Simulation summary

Formula; Symmetry; Method; Refractive index n_a at 589 nm; Refractive index n along [010] at λ = 589 nm; RI at 589 nm (along c)
K2BaOsO5; Immm; r²SCAN shifted to the HSE06 gap; 3.63; 2.40; 2.20